Simulation summary

FeGeS in P21/c by r2SCAN -> highest polar longitudinal frequency 427 cm-1
BaTi2O5 in Pnma by r2SCAN -> highest polar longitudinal frequency 912 cm-1
thallium gallium telluride in I4/mcm by r2SCAN and r2SCAN+rVV10 -> highest polar longitudinal frequency 209 cm-1
YSbS3 in P21/m by r2SCAN and r2SCAN+rVV10 -> highest polar longitudinal frequency 332 cm-1
Sr2Si5N8 in Pmn21 by r2SCAN -> highest polar longitudinal frequency 1182 cm-1
Bi3Al5O12 in Ia-3d by r2SCAN -> highest polar longitudinal frequency 800 cm-1
SbSeS5 in P1 by r2SCAN and r2SCAN+rVV10 -> highest polar longitudinal frequency 492 cm-1
NiB4O7 in Cmcm by r2SCAN+U and HSE06 -> highest polar longitudinal frequency 1340 cm-1